* tetragonal WIrZn in P4/nmm, tetragonal: DFT-r2SCAN average volume per atom 14.5 Å³ per atom
* CaLaMnNbO6 in Pc: r2SCAN+U G 32.0 GPa, elastic modulus 86.1 GPa, negative ratio of transverse to axial strain 0.34, density 5.09 g/cm^3, bulk modulus −V(∂P/∂V) 65.6 GPa, universal elastic anisotropy index 4.3
* CuGa2Cl8 in P21/c: r2SCAN+U+rVV10 energy above the convex hull 0.0 meV atom⁻¹, density 2.89 g/cm^3
* wurtzite GaN in P63mc, Cr on Ga's site: DFT-HSE06 charge-state transition level (1+/0) referenced to the VBM 2.07 eV, charge-state transition level (1+/0) under the CBM 1.13 eV, charge-state transition level (0/1-) referenced to the VBM 3.05 eV, charge-state transition level (0/1-) under the CBM 0.15 eV
* 1L-MoSe2/Tl(10-10) interface: r2SCAN+rVV10 unrelaxed interfacial cleavage energy 0.417 J m⁻², height of the monolayer above the substrate surface 3.029 angstrom, WF of the contact 3.670 eV, vacuum-level shift ΔE_vac upon sheet adsorption 0.555 eV
* hexagonal TaPdCu in P-6m2, hexagonal: DFT-r2SCAN Pd NQCC (absolute value) 34.7 MHz, highest Pd NQR frequency 10.4 MHz, electric field gradient (EFG) V_zz at copper nuclei 4.34 ×10²¹ V/m², electric field gradient asymmetry η at the copper nucleus 0.00, Cu NQCC (absolute value) 23.1 MHz, highest Cu NQR frequency 11.6 MHz
* LaSc2F3At6 in Cm: r2SCAN+D3(BJ) lowest Γ-point phonon frequency excluding acoustic modes (imaginary reported as negative) 43.26 cm-1
* Ga3O3(PO4) in R3m, S on O's site, site 9b at 0.21 0.79 0.77: r2SCAN with HSE06 band edges (remark: further charges may be stable) charge-state transition level (4+/2+) referenced to the VBM 1.13 eV, charge-state transition level (4+/2+) under the CBM 4.30 eV, charge-state transition level (2+/0) referenced to the VBM 1.74 eV, charge-state transition level (2+/0) under the CBM 3.69 eV
* trigonal ZrTi3Mn8 in P3m1, trigonal: DFT-r2SCAN density 6.29 g/cm^3, cohesive energy (E_coh) 3.93 eV per atom, DOS(E_F) 0.55 per eV per atom
* Ni(111) in contact with baddeleyite-type ZrO2(−111): r2SCAN+rVV10 (remark: this method failed a lab check: a work of adhesion's change between two substrates) reversible work per unit area to separate the interface into two free surfaces 1.50 J m⁻², metal–substrate work of adhesion W_a (not exceeding 2σ_metal) 1.50 J m⁻², equilibrium wetting angle θ_eq 113 degrees [experiment: Ni on ZrO2: work of adhesion = 0.9 J/m² (liquid metal)]
* orthorhombic Ni6Cu5Al in Immm, orthorhombic: DFT-r2SCAN E_form -0.07 eV per atom
* monoclinic ScV2O6 in Cm, monoclinic: r2SCAN+U and HSE06 (remark: signs depend on the cell's orientation) piezoelectric stress constant (e31) 0.63 C/m², piezoelectric stress constant (e32) 1.17 C/m², piezoelectric stress constant (e33) -0.12 C/m², piezoelectric stress constant (e35) 0.17 C/m²
* Sc2Ru5ZnB2 in P4/mbm: DFT-r2SCAN hyperbolic window width 0.00 eV, absorptive part ε_2 of the interband dielectric function averaged from 800 to 2500 nm 44
* Rh7Pt in Fm-3m: DFT-r2SCAN bulk modulus B 282 GPa
* rhombohedral InSi6 in R3, rhombohedral: DFT-r2SCAN average volume per atom 23.0 Å³ per atom
* Ca3Ir2Cu2Si4 in Immm: DFT-r2SCAN (ρλ)_max (worst transport axis) 76.4 ×10⁻¹⁶ Ω m²
* a-HfO2–Al2O3–SiO2–ZrO2 (39.5 mol% HfO2, 13 mol% Al2O3, 24.9 mol% SiO2, 22.6 mol% ZrO2): r2SCAN+rVV10 (remark: a learned potential made the glass) density 5.714 g/cm^3, Young's modulus E 119.544 GPa, mean cation coordination number 5.421, average bond length 1.971 angstrom, E_form -3.404 eV per atom
* rhombohedral SrIrNiZn (11-20) surface in R3m, rhombohedral, 6.3 Å slab: DFT-HSE06 calculated energy band gap 0.00 eV
* rhombohedral nickel carbide, T = 600 K: DFT-r2SCAN heat-carrier mean free path (median) 4.1 nm, median group velocity v_g of the heat carriers 2.4 km s⁻¹, median τ of heat-carrying phonons 1.8 ps
* tetragonal KBa4Sb3O in I4/mcm, tetragonal, T = 600 K: r2SCAN+rVV10 κ_L ∥ a (within one 100 nm grain) 0.53 W/(m·K), lattice thermal conductivity along the b axis within a single 100 nm grain 0.53 W/(m·K), grain-interior phonon thermal conductivity parallel to c at 100 nm grain size 0.61 W/(m·K)
* trigonal TiMoN2 (10-10) surface in P-3m1, trigonal, 9.8 Å slab: DFT-PBEsol E_vac − E_F 4.30 eV
* tetragonal MgHfPt2Sb2 in I-42d, tetragonal, positive charge carriers (holes): r2SCAN + SOC (remark: The undoped crystal's own electrons and holes change the coefficient by 10 μV/K or more up to 10¹⁹ per cm³ at 300 K, up to 10¹⁹ at 600 K and up to 10²⁰ at 900 K, and the second set's often at heavier doping and lower temperature too. Those values hang on the gap, and on giving electrons and holes the same relaxation time. HSE06 gives these bands a gap of 0.07 eV) Seebeck coefficient S at T = 300 K and doping concentration 1e+18 cm⁻³ 56 μV/K, Seebeck coefficient S at T = 300 K and doping concentration 1e+19 cm⁻³ 166 μV/K, Seebeck coefficient S at T = 300 K and doping concentration 1e+20 cm⁻³ 79 μV/K, Seebeck coefficient S at T = 300 K and doping concentration 1e+21 cm⁻³ 29 μV/K
* monoclinic Y17Bi3HF59 in Pm, monoclinic: DFT-r2SCAN net magnetic moment μ 0.00 Bohr magnetons per atom
* tetragonal InHfZn in I4mm, tetragonal: DFT-r2SCAN E_form -0.12 eV per atom